{"compound": "Bi4Li2Na2K", "space_group": "Cm", "method": "r2SCAN+rVV10", "net spin moment [Bohr magnetons per atom]": 0.00}
{"compound": "BeLi2GeO4", "space_group": "Pmn21", "method": "r²SCAN", "net spin moment [Bohr magnetons per atom]": 0.00}
{"compound": "PbClF", "space_group": "P-62m", "method": "r2SCAN+rVV10", "net spin moment [Bohr magnetons per atom]": 0.00}
{"compound": "Chevrel phase LiMo6Se8", "space_group": "R-3", "method": "r²SCAN", "remark": "the magnetic order is undecided", "net spin moment [Bohr magnetons per atom]": 0.03}
{"compound": "RbOH·H2O", "space_group": "Cm", "method": "r²SCAN", "net spin moment [Bohr magnetons per atom]": 0.00}
{"compound": "CaMg5As4", "space_group": "P-3m1", "method": "r2SCAN+rVV10", "net spin moment [Bohr magnetons per atom]": 0.00}
{"compound": "K2PdBr4", "space_group": "P4/mmm", "method": "HSEsol", "net spin moment [Bohr magnetons per atom]": 0.00}
{"compound": "BaRhH3", "space_group": "Pm-3m", "method": "r²SCAN", "remark": "the magnetic order is undecided", "net spin moment [Bohr magnetons per atom]": 0.03}
{"compound": "PdNiNa2F6", "space_group": "R3", "method": "r²SCAN", "net spin moment [Bohr magnetons per atom]": 0.00}
{"compound": "InSc2C MAX phase", "method": "r2SCAN+rVV10", "net spin moment [Bohr magnetons per atom]": 0.00}
{"compound": "Ba2CdF6", "space_group": "Immm", "method": "r²SCAN", "net spin moment [Bohr magnetons per atom]": 0.00}
{"compound": "Na3GdCl6", "space_group": "R-3", "method": "PBE", "net spin moment [Bohr magnetons per atom]": 0.70}
{"compound": "Ni4Ta2P", "space_group": "P42/mnm", "method": "r²SCAN", "net spin moment [Bohr magnetons per atom]": 0.00}
{"compound": "Sn2KI5", "space_group": "Ima2", "method": "r2SCAN+rVV10", "net spin moment [Bohr magnetons per atom]": 0.00}
{"compound": "ordered Cs0.2Li0.8Br0.2Cl0.8", "space_group": "Amm2", "method": "r²SCAN", "net spin moment [Bohr magnetons per atom]": 0.00}
{"compound": "CsPt2Te3", "space_group": "R-3m", "method": "r2SCAN+rVV10", "net spin moment [Bohr magnetons per atom]": 0.00}
{"compound": "ordered Na0.5Li0.5F", "space_group": "P3m1", "method": "r2SCAN+rVV10", "net spin moment [Bohr magnetons per atom]": 0.00}
{"compound": "SnCo2Th2", "space_group": "Cmmm", "method": "r²SCAN", "net spin moment [Bohr magnetons per atom]": 0.00}
{"compound": "AlCo4P3", "space_group": "Pc", "method": "r²SCAN", "net spin moment [Bohr magnetons per atom]": 0.00}
{"compound": "ordered CdI0.5Br1.5", "space_group": "Pm", "method": "HSE06+D3", "net spin moment [Bohr magnetons per atom]": 0.00}
{"compound": "V3ReOs4Si", "space_group": "R-3", "method": "r²SCAN", "net spin moment [Bohr magnetons per atom]": 0.00}
{"compound": "Li5CuBi2", "space_group": "I-42d", "method": "r2SCAN+rVV10", "net spin moment [Bohr magnetons per atom]": 0.00}
{"compound": "RuMnCa2O6", "space_group": "P21/c", "method": "r²SCAN", "net spin moment [Bohr magnetons per atom]": 0.10}
{"compound": "PbBiTh4N4", "space_group": "P-3m1", "method": "r2SCAN+rVV10", "net spin moment [Bohr magnetons per atom]": 0.00}
{"compound": "ordered In0.25Ga0.75As0.25P0.75", "space_group": "Pmm2", "method": "HSE06", "net spin moment [Bohr magnetons per atom]": 0.00}
{"compound": "dirhodium phosphide", "space_group": "Fm-3m", "method": "PBE", "net spin moment [Bohr magnetons per atom]": 0.00}
{"compound": "tetrabromosilane", "space_group": "P21/c", "method": "r2SCAN+D4", "net spin moment [Bohr magnetons per atom]": 0.00}
{"compound": "AuBaAs", "space_group": "P63/mmc", "method": "r²SCAN", "net spin moment [Bohr magnetons per atom]": 0.00}
{"compound": "TlNiY", "space_group": "P-62m", "method": "r²SCAN", "net spin moment [Bohr magnetons per atom]": 0.00}
{"compound": "Zn3S2F2", "space_group": "I-4m2", "method": "r²SCAN", "net spin moment [Bohr magnetons per atom]": 0.00}
{"compound": "Tc5Si3", "space_group": "Pbam", "method": "r²SCAN", "remark": "the magnetic order is undecided", "net spin moment [Bohr magnetons per atom]": 0.00}
{"compound": "ordered Ga0.5Al0.5VO4", "space_group": "P2", "method": "r²SCAN", "net spin moment [Bohr magnetons per atom]": 0.00}